Task: estimate the vdW-DF2 result for Mg2GaSbN4 (space group Pm) (remark: doubtful: it includes the strain energy of another functional's geometry).
Answer: energy relative to the Pmn21 order 61.74 meV/atom